{"formula": "HgTl", "sg": "Pm-3m, no. 221", "xc": "GGA-PBEsol", "conventional cell volume (Z = 1) [Å³]": 52.77}
{"formula": "Na7Y2(P3O10)(P2O7)2", "sg": "P2/c, no. 13", "xc": "r²SCAN", "unit cell volume [Å³]": 1059, "number of atoms in the cell": 80}
{"formula": "Ba2Ag2Cd2S5", "sg": "C2/m, no. 12", "xc": "HSE", "unit-cell volume [Å³]": 555.2, "number of formula units Z": 2, "volume per atom [Å³]": 25.24}
{"formula": "WSi2C3", "sg": "I-4m2, no. 119", "xc": "GGA-PBEsol", "cell volume [Å³]": 134.6, "number of formula units Z": 2}
{"formula": "W3P", "sg": "I-42m, no. 121", "xc": "GGA-PBEsol", "unit cell volume (Z = 8) [Å³]": 460.9}
{"formula": "ordered Mg0.25Cd0.75Te0.5S0.25Se0.25", "sg": "Pm, no. 6", "xc": "GGA-PBEsol", "unit cell volume (8 atoms) [Å³]": 237.1}
{"formula": "Ca2Pb4TeSe3S2", "sg": "Pmm2, no. 25", "xc": "HSE", "volume of the unit cell [Å³]": 341.8, "number of formula units Z": 1, "volume per atom [Å³]": 28.48}
{"formula": "NbInSn", "sg": "Cmcm", "xc": "r²SCAN", "cell volume (12 atoms) [Å³]": 249.5, "volume per atom [Å³]": 20.79}
{"formula": "Sr2LaYAg2Se6", "sg": "Cm, no. 8", "xc": "GGA-PBEsol", "unit cell volume [Å³]": 624.1, "number of formula units Z": 2}
{"formula": "SiIn", "sg": "I-4m2, no. 119", "xc": "PET-OMAD-S (machine-learned potential)", "unit-cell volume (4 atoms) [Å³]": 82.98}
{"formula": "InIrV2O8", "sg": "C2/m, no. 12", "xc": "r²SCAN", "unit-cell volume [Å³]": 308.9, "number of formula units Z": 2, "volume per atom [Å³]": 12.87}
{"formula": "LiFeAlH6", "sg": "P6322", "xc": "r²SCAN", "volume of the conventional unit cell (Z = 2) [Å³]": 136.6}
{"formula": "ordered Ca0.5Sr0.5Hg", "sg": "Fm-3m, no. 225", "xc": "r²SCAN", "conventional cell volume [Å³]": 464.5, "number of atoms in the cell": 16}
{"formula": "K3ReN3", "sg": "P63/m, no. 176", "xc": "r²SCAN", "cell volume V (Z = 2) [Å³]": 327.3}
{"formula": "2H-SnS2", "sg": "P-3m1, no. 164", "xc": "r²SCAN", "conventional cell volume [Å³]": 73.17, "number of atoms in the cell": 3}
{"formula": "Zn5SeS4", "sg": "I-4m2, no. 119", "xc": "HSE", "volume of the unit cell [Å³]": 411.8, "number of formula units Z": 2}
{"formula": "CaTiAsBr", "sg": "Pmm2, no. 25", "xc": "PET-OMat-S (machine-learned potential)", "cell volume (Z = 1) [Å³]": 96.08}
{"formula": "Ba2MgAu6Si", "sg": "R-3m, no. 166", "xc": "GGA-PBEsol", "volume of the unit cell (hexagonal axes, 30 atoms) [Å³]": 714.9}
{"formula": "TiSi2-type RuAl2", "xc": "GGA-PBEsol", "unit cell volume [Å³]": 328.8, "number of atoms in the cell": 24, "volume per atom [Å³]": 13.70}
{"formula": "ZrV2C2", "sg": "R-3m, no. 166", "xc": "vdW-DF-cx", "volume of the unit cell (hexagonal axes, 15 atoms) [Å³]": 174.9}
{"formula": "GaAlPN", "sg": "P-4m2, no. 115", "xc": "r²SCAN", "volume of the conventional unit cell [Å³]": 120.9, "number of formula units Z": 2}
{"formula": "Fe2Ni3Ag", "sg": "P4/mmm, no. 123", "xc": "GGA-PBEsol", "cell volume V [Å³]": 70.29, "number of formula units Z": 1, "volume per atom [Å³]": 11.71}
{"formula": "InGa2PaCl8", "sg": "P2/m, no. 10", "xc": "r2SCAN+rVV10", "unit-cell volume [Å³]": 370.4, "number of formula units Z": 1}
{"formula": "Y16CoW7O48", "sg": "P1, no. 1", "xc": "r²SCAN", "conventional cell volume [Å³]": 928.8, "number of formula units Z": 1, "volume per atom [Å³]": 12.90}
{"formula": "La3Pd4Ge4", "sg": "Immm, no. 71", "xc": "r2SCAN+rVV10", "unit-cell volume (22 atoms) [Å³]": 464.4, "volume per atom [Å³]": 21.11}
{"formula": "Ti3Ga", "sg": "Cmcm, no. 63", "xc": "r2SCAN+rVV10", "conventional cell volume [Å³]": 256.2, "number of formula units Z": 4}
{"formula": "K3SbS2F4", "sg": "C2, no. 5", "xc": "r²SCAN", "unit-cell volume (Z = 2) [Å³]": 427.8}
{"formula": "Bi2Ge2Te5", "sg": "R3m, no. 160", "xc": "r2SCAN+rVV10", "unit-cell volume (hexagonal axes, Z = 3) [Å³]": 855.9, "volume per atom [Å³]": 31.70}
{"formula": "γ-MoC", "xc": "GGA-PBEsol", "volume of the conventional unit cell [Å³]": 20.35, "number of formula units Z": 1, "volume per atom [Å³]": 10.18}
{"formula": "RuCuAl4", "sg": "P4/mmm, no. 123", "xc": "GGA-PBEsol", "unit cell volume [Å³]": 98.61, "number of atoms in the cell": 6}
{"formula": "TlGaPBi", "sg": "Cc, no. 9", "xc": "MACE-MPA-0 (machine-learned potential)", "cell volume (16 atoms) [Å³]": 477.9}
{"formula": "TbZrVO6", "sg": "P2/c, no. 13", "xc": "r²SCAN", "cell volume V (36 atoms) [Å³]": 432.0}